DFT results

Compound, Space group, Functional, Result
tetragonal ordered AgIn0.5Al0.5Se2, "I-4, tetragonal", "r²SCAN+rVV10, harmonic", "highest r2SCAN phonon frequency 369 cm⁻¹; vibrational contribution to the entropy at 298 K using the r²SCAN functional 164.4 J/(mol K); frequency of the most unstable phonon mode from r2SCAN (negative, or 0 if all modes are stable) 0 cm⁻¹; single-axis r.m.s. atomic displacement √⟨u²⟩ of Ag at T = 0 K (r2SCAN meta-GGA) 0.0574 angstrom; average vibrational frequency of Ag (r2SCAN) 73 cm⁻¹; average Ag force constant (r2SCAN+vdW) 49 N/m"
monoclinic Sc6Zr2N, "C2/c, monoclinic", DFT-r2SCAN, energy above the convex hull 57 meV/atom; atomization energy per atom 4.92 eV per atom; N(EF) 0.73 per eV per atom; band-structure Sommerfeld coefficient γ_band 15.57 mJ/(mol K²); mass density 3.97 g/cm3
monoclinic Nb2Ga3Ge, "C2/m, monoclinic", DFT-r2SCAN, energy above the convex hull 90 meV/atom; atomization energy per atom 4.50 eV per atom; N(EF) 0.41 per eV per atom; band-structure Sommerfeld coefficient γ_band 5.76 mJ/(mol K²); mass density 7.60 g/cm3
monoclinic Cs2UO2Se2, "C2/m, monoclinic", r²SCAN+rVV10, constant-volume heat capacity at 50 K 77.7 J/(mol K); constant-volume heat capacity at 100 K 120.4 J/(mol K); constant-volume heat capacity at 200 K 147.7 J/(mol K); constant-volume heat capacity at 298 K 158.2 J/(mol K); constant-volume heat capacity at 600 K 168.7 J/(mol K); constant-volume heat capacity at 1000 K 172.2 J/(mol K)
tetragonal CaTi2Bi2O, "P4/mmm, tetragonal", DFT-r2SCAN, energy above the convex hull 54 meV/atom; atomization energy per atom 4.44 eV per atom; N(EF) 0.24 per eV per atom; band-structure Sommerfeld coefficient γ_band 3.48 mJ/(mol K²); mass density 7.07 g/cm3; DFT+SOC formation energy -1.280 eV per atom
monoclinic AgBS2, "P2_1, monoclinic", DFT-PBEsol, lowest optical phonon frequency at Γ (imaginary shown as negative) 50.47 cm⁻¹; one-third of the trace of the high-frequency dielectric tensor 7.748; linear CTE α_avg (300 K) 18.19 ppm/K; Grüneisen constant γ at 300 K 1.238; constant-pressure heat capacity at 300 K 82.24 J/(mol K); absolute entropy at 298.15 K 110.84 J/(mol K)
cubic MgPd7, "Fm-3m, cubic", DFT-r2SCAN, energy above the convex hull 0.0 meV/atom; atomization energy per atom 4.06 eV per atom; N(EF) 1.52 per eV per atom; band-structure Sommerfeld coefficient γ_band 28.64 mJ/(mol K²); mass density 10.65 g/cm3
trigonal Y3MgAl2, "P-3m1, trigonal", DFT-r2SCAN, energy above the convex hull 9 meV/atom; atomization energy per atom 3.91 eV per atom; N(EF) 0.49 per eV per atom; band-structure Sommerfeld coefficient γ_band 6.96 mJ/(mol K²); mass density 3.90 g/cm3